According to r2SCAN with HSE06 band edges, Cl on O's site in calcite-type ScBO3 (R-3c) (remark: further charges may be stable) has a (+/0) charge transition level above the VBM of 5.42 eV and a donor ionization energy (+/0) of 0.88 eV.
According to r²SCAN, Zr4TiSiSb2 (I4/mcm) has an E_f of -0.86 eV atom⁻¹.
At the r2SCAN+U level, Ca2NiTeO6 (P21/c) shows a single-crystal elastic constant C11 of 240 GPa, a single-crystal elastic constant C12 of 105 GPa, a single-crystal elastic constant C13 of 104 GPa, a single-crystal elastic constant C22 of 243 GPa, a single-crystal elastic constant C23 of 106 GPa and a single-crystal elastic constant C33 of 242 GPa.
At the r²SCAN level, Pd2AgGa8 (C2/m) shows a CIELAB lightness L* of 88, an a* of 0.00, a CIELAB yellow-blue coordinate b* of 0.00 and a chroma in the CIE L*a*b* colour space of 1.
At the r²SCAN level, CsTl2(CO3)2 (P-1) shows an absorption cross section per unit volume of a small sphere in water from 400 to 700 nm of 7.0 μm²/μm³ and an absorption cross section per unit volume of a small sphere in water from 700 to 1350 nm of 7.1 μm²/μm³.
At the r²SCAN level, Mg3PdGa3 (C2/m) shows an E_f of -0.35 eV atom⁻¹.
At the HSE06 + spin-orbit coupling level, AgMgGaTe3 (Cm) shows a 600 K conductivity-to-relaxation-time ratio (undoped) of 0.00038 ×10¹⁸ per Ω m s and a 900 K conductivity-to-relaxation-time ratio (undoped) of 0.018 ×10¹⁸ per Ω m s.
At the r²SCAN level, CaCu3Sn2 (C2/m) shows a bare intraband plasma frequency ħω_p of 4.42 eV, a smallest eigenvalue of the unscreened plasma frequency tensor of 2.93 eV, an energy of the lowest plasmon mode of 12.90 eV, a plasmonic quality factor −ε1/ε2 at 633 nm of 0.21, a total solar absorptance of an opaque surface of 42 % and a luminous transmittance T_lum for a 10 nm thin film of 33 %.
According to r2SCAN+U, Mn2ZrGe4O12 (P4/nbm) has an rms vibrational amplitude of oxygen in the c direction at 298 K of 0.081 Å and a u_rms of O perpendicular to c at 298 K of 0.081 Å.
At the r2SCAN+rVV10 with HSE06 band edges level, the cubic Ir(100)/cubic GaAs(100) contact, lattice match 4 (remark: this method failed a lab check: a barrier's change between two metals on one substrate) shows an n-SBH of 1.11 eV and a p-SBH of 0.195 eV. In the lab, Ir on GaAs shows a Schottky barrier for electrons of 0.91 eV (300 K, n-type; average where reported values spread).
According to r2SCAN with HSE06 band edges, a C atom occupying an O lattice site (CO) in SmOF (R-3m) (in the growth regime where the defect forms most readily) (remark: further charges may be stable) has a defect formation energy at the valence band maximum (q = -2) of 11.24 eV.
According to r²SCAN, Sc2(CN2)3 (R-3c) has an average QTAIM charge of Sc of 2.10 e, an average QTAIM charge of C of 1.84 e and an average QTAIM charge of N of -1.62 e.
At the r2SCAN+rVV10 level, Y3InTe6 (Cmc21) shows a density ρ of 5.76 g/cc, a decomposition energy ΔEd (compound minus competing phases) of 51 meV/atom and a cohesive energy of the solid of 4.37 eV atom⁻¹.
At the r2SCAN+U level, BaTm2NiO5 (Pnma) shows a single-crystal elastic constant C44 of 63.9 GPa, a single-crystal elastic constant C55 of 106 GPa and a single-crystal elastic constant C66 of 60.2 GPa.
At the r2SCAN+rVV10 level, Bi substituting for Cd in MgCdSeTe (R3m) (1 in 16) (remark: doubtful: the moment doesn't fit the electron count, so bands are partly filled on this k-mesh) shows a total spin magnetic moment of the cell of 0.750 μ_B and a highest spin moment of any atom of 0.223 μ_B.
At the r²SCAN level, ZrAl3-type Pd3In (I4/mmm) (+1% biaxial strain in the (001) plane) (remark: doubtful: the average over energy may be far from the value at the Fermi level itself, and can even change the other way) shows a mean density of states in a window of roughly ±0.2 eV centred on EF of 0.336 states/eV per atom.